[HSE06 hybrid DFT] TaWMo₂P₄ (Fmm2, no. 42): volume of the conventional unit cell = 463.8 Å³, number of formula units Z = 4
[mBEEF] Fe₆PtPd (Fm-3m, no. 225): volume of the conventional unit cell = 410.2 Å³, number of atoms in the cell = 32